DFT results

MS2 predicts that a neutral silicon-on-tin antisite (SiSn) in Si2GeSn (I212121, #24) (32-atom cell, chemical potentials of the pure elements) (remark: doubtful: it includes the strain energy of another functional's geometry) has a defect formation energy of -0.2 eV.